Computed values

crystal & symmetry & functional & result & experimental value \\
\hline
ilmenite CdTiO3 & R-3, #148 & r²SCAN & mass density 5.85 g/cm3; energy relative to competing phases -27 meV/atom; E_coh 5.40 eV per atom & density = 5.8 g/cm³ (ilmenite) \\
PbGeTe2 & R3m, #160 & r²SCAN & mass density 7.10 g/cm3; E_coh 3.04 eV per atom & - \\
TmLuO3 & R32, #155 & r²SCAN & mass density 9.48 g/cm3; energy relative to competing phases 45 meV/atom & - \\
CsCoF4 & P4/mmm & r2SCAN+U & mass density 4.52 g/cm3; energy relative to competing phases 7 meV/atom & - \\
PbO & Ibam, #72 & r2SCAN+rVV10 & mass density 9.61 g/cm3; energy relative to competing phases 7 meV/atom; E_coh 4.24 eV per atom & PbO (phase not stated): density = 9.36 g/cm³ (given as specific gravity), cohesive energy = 662 kJ/mol (heats of formation) \\
HgSn2S5 & P2_1/m, #11 & r2SCAN+rVV10 & mass density 5.47 g/cm3; energy relative to competing phases 115 meV/atom; E_coh 3.22 eV per atom & - \\
NaV2O4 & P2_1/m, #11 & r²SCAN & mass density 3.79 g/cm3; energy relative to competing phases 44 meV/atom; E_coh 5.63 eV per atom & - \\
SrGaSi & P-6m2, #187 & r²SCAN & mass density 4.30 g/cm3; E_coh 3.65 eV per atom; DOS at E_F 0.32 per eV per atom & - \\
Sc2AlO3N & R3m, #160 & r²SCAN & mass density 3.98 g/cm3; energy relative to competing phases 76 meV/atom; E_coh 6.71 eV per atom & - \\
K2MgZnF6 & Fm-3m, #225 & r2SCAN+U & mass density 3.62 g/cm3 & - \\
rock-salt TlBr & Fm-3m & r²SCAN & mass density 6.32 g/cm3; E_coh 2.68 eV per atom & TlBr (Pm-3m): density = 7.56 g/cm³ (300 K), cohesive energy = 2.4 eV per atom \\
Mg2BeSi3N6 & P2_1, #4 & r²SCAN & mass density 3.19 g/cm3; E_coh 5.51 eV per atom & - \\